r2SCAN with spin–orbit coupling run on Ag2MgSnS4 in I-4, tetragonal, electron carriers finished: maximum power factor divided by relaxation time at room temperature = 1.8 ×10¹⁰ W/(m K² s), maximum power factor divided by relaxation time at 600 K = 4.8 ×10¹⁰ W/(m K² s), maximum power factor divided by relaxation time at 900 K = 8.6 ×10¹⁰ W/(m K² s)
r2SCAN with spin–orbit coupling run on AgAsSe3F6 in C2/m, electrons finished: maximum power factor divided by relaxation time at room temperature = 6.3 ×10¹⁰ W/(m K² s), maximum power factor divided by relaxation time at 600 K = 10 ×10¹⁰ W/(m K² s), maximum power factor divided by relaxation time at 900 K = 12 ×10¹⁰ W/(m K² s)
HSE06 with spin–orbit coupling run on Mg3Se2S in Cc, monoclinic, hole carriers finished: maximum power factor divided by relaxation time at room temperature = 13 ×10¹⁰ W/(m K² s), maximum power factor divided by relaxation time at 600 K = 26 ×10¹⁰ W/(m K² s), maximum power factor divided by relaxation time at 900 K = 33 ×10¹⁰ W/(m K² s)
r2SCAN with spin–orbit coupling run on Zr(HPO3)2 in P-3, trigonal, electron carriers finished: maximum power factor divided by relaxation time at room temperature = 5.7 ×10¹⁰ W/(m K² s), maximum power factor divided by relaxation time at 600 K = 19 ×10¹⁰ W/(m K² s), maximum power factor divided by relaxation time at 900 K = 32 ×10¹⁰ W/(m K² s)
r2SCAN with spin–orbit coupling run on MgAl2SiN4 in I-42m, tetragonal, electron carriers finished: maximum S²σ/τ at 600 K for abs(S) ≥ 100 μV/K = 7.5 ×10¹⁰ W/(m K² s), maximum S²σ/τ at 900 K for abs(S) ≥ 100 μV/K = 16 ×10¹⁰ W/(m K² s)
r2SCAN with spin–orbit coupling run on MoO3 in Pnma, orthorhombic, electron carriers finished: maximum power factor divided by relaxation time at room temperature = 26 ×10¹⁰ W/(m K² s), maximum power factor divided by relaxation time at 600 K = 53 ×10¹⁰ W/(m K² s), maximum power factor divided by relaxation time at 900 K = 78 ×10¹⁰ W/(m K² s)
r2SCAN with spin–orbit coupling run on chalcopyrite MgSiAs2 in I-42d, electrons finished: maximum S²σ/τ at room temperature for abs(S) ≥ 100 μV/K = 2.5 ×10¹⁰ W/(m K² s), maximum S²σ/τ at 600 K for abs(S) ≥ 100 μV/K = 23 ×10¹⁰ W/(m K² s)
r2SCAN with spin–orbit coupling run on NaCdSb in Pnma, orthorhombic, hole carriers (remark: The undoped crystal's own electrons and holes change the coefficient by 10 μV/K or more up to 10¹⁸ per cm³ at 300 K, up to 10¹⁹ at 600 K and up to 10²⁰ at 900 K, and the second set's often at heavier doping and lower temperature too. Those values, of which some even have their sign reversed, hang on the gap, and on giving electrons and holes the same relaxation time. r2SCAN usually makes a gap too narrow. HSE06 gives these bands a gap of 0.43 eV) finished: maximum power factor divided by relaxation time at room temperature = 4.5 ×10¹⁰ W/(m K² s), maximum power factor divided by relaxation time at 600 K = 13 ×10¹⁰ W/(m K² s), maximum power factor divided by relaxation time at 900 K = 23 ×10¹⁰ W/(m K² s)
r2SCAN with spin–orbit coupling run on BaSr2Si3O9 in P-1, triclinic, electron carriers finished: maximum power factor divided by relaxation time at room temperature = 2.8 ×10¹⁰ W/(m K² s), maximum power factor divided by relaxation time at 600 K = 7.6 ×10¹⁰ W/(m K² s), maximum power factor divided by relaxation time at 900 K = 14 ×10¹⁰ W/(m K² s)
r2SCAN with spin–orbit coupling run on NaCd4P3 in R-3m, rhombohedral, hole carriers (remark: The undoped crystal's own electrons and holes change the coefficient by 10 μV/K or more up to 10¹⁸ per cm³ at 600 K and up to 10¹⁹ at 900 K, and the second set's often at heavier doping and lower temperature too. Those values, of which some even have their sign reversed, hang on the gap, and on giving electrons and holes the same relaxation time. r2SCAN usually makes a gap too narrow. HSE06 gives these bands a gap of 0.65 eV) finished: maximum S²σ/τ at 600 K for abs(S) ≥ 100 μV/K = 17 ×10¹⁰ W/(m K² s)
r2SCAN with spin–orbit coupling run on ordered CuAlTe0.5S1.5 in C2, monoclinic, hole carriers finished: maximum power factor divided by relaxation time at room temperature = 19 ×10¹⁰ W/(m K² s), maximum power factor divided by relaxation time at 600 K = 37 ×10¹⁰ W/(m K² s), maximum power factor divided by relaxation time at 900 K = 45 ×10¹⁰ W/(m K² s)
r2SCAN with spin–orbit coupling run on KOH in P21/c, electrons finished: maximum power factor divided by relaxation time at room temperature = 2.8 ×10¹⁰ W/(m K² s), maximum power factor divided by relaxation time at 600 K = 7.9 ×10¹⁰ W/(m K² s), maximum power factor divided by relaxation time at 900 K = 14 ×10¹⁰ W/(m K² s)
r2SCAN with spin–orbit coupling run on NaTlO2 in R-3m, electrons (remark: The undoped crystal's own electrons and holes change the coefficient by 10 μV/K or more up to 10¹⁸ per cm³ at 900 K, and the second set's often at heavier doping and lower temperature too. Those values hang on the gap, and on giving electrons and holes the same relaxation time. r2SCAN usually makes a gap too narrow. HSE06 gives these bands a gap of 1.80 eV) finished: maximum power factor divided by relaxation time at room temperature = 2.1 ×10¹⁰ W/(m K² s), maximum power factor divided by relaxation time at 600 K = 5.7 ×10¹⁰ W/(m K² s), maximum power factor divided by relaxation time at 900 K = 10 ×10¹⁰ W/(m K² s)
r2SCAN with spin–orbit coupling run on Au3P11 in Cm, monoclinic, hole carriers (remark: The undoped crystal's own electrons and holes change the coefficient by 10 μV/K or more up to 10¹⁸ per cm³ at 900 K, and the second set's often at heavier doping and lower temperature too. Those values hang on the gap, and on giving electrons and holes the same relaxation time. r2SCAN usually makes a gap too narrow. HSE06 gives these bands a gap of 1.06 eV) finished: maximum S²σ/τ at room temperature for abs(S) ≥ 100 μV/K = 2.8 ×10¹⁰ W/(m K² s), maximum S²σ/τ at 600 K for abs(S) ≥ 100 μV/K = 7.1 ×10¹⁰ W/(m K² s), maximum S²σ/τ at 900 K for abs(S) ≥ 100 μV/K = 15 ×10¹⁰ W/(m K² s)
r2SCAN with spin–orbit coupling run on kesterite Cu2MgSnSe4, hole carriers (remark: The undoped crystal's own electrons and holes change the coefficient by 10 μV/K or more up to 10¹⁸ per cm³ at 300 K, up to 10¹⁹ at 600 K and up to 10²⁰ at 900 K, and the second set's often at heavier doping and lower temperature too. Those values, of which some even have their sign reversed, hang on the gap, and on giving electrons and holes the same relaxation time. r2SCAN usually makes a gap too narrow. HSE06 gives these bands a gap of 0.93 eV) finished: maximum power factor divided by relaxation time at room temperature = 16 ×10¹⁰ W/(m K² s), maximum power factor divided by relaxation time at 600 K = 44 ×10¹⁰ W/(m K² s), maximum power factor divided by relaxation time at 900 K = 64 ×10¹⁰ W/(m K² s)
HSE06 with spin–orbit coupling run on CaZn2P2 in P-3m1, trigonal, hole carriers finished: maximum power factor divided by relaxation time at room temperature = 7.9 ×10¹⁰ W/(m K² s), maximum power factor divided by relaxation time at 600 K = 25 ×10¹⁰ W/(m K² s), maximum power factor divided by relaxation time at 900 K = 46 ×10¹⁰ W/(m K² s)